According to r2SCAN+U, Ni₂ScNbO₆ (R32, no. 155) has a largest atomic magnetic moment of 1.69 μ_B, a saturation magnetisation μ_0M_s of 0.00 T and a ferromagnetic stabilization energy relative to the lowest competing magnetic order of -6 meV per magnetic atom.
At the r2SCAN+U+rVV10 level, Bi₂CoO₅ (P1, no. 1) shows a largest atomic magnetic moment of 1.79 μ_B, a saturation magnetisation μ_0M_s of 0.00 T and a Fermi-level spin polarization magnitude of 0.00 %.